Computed values

DFT-PBEsol run on ordered Ga2Sb0.5As0.5Bi [I-4, #82] finished: cell volume = 454.3 Å³, number of atoms in the cell = 16, volume per atom = 28.40 Å³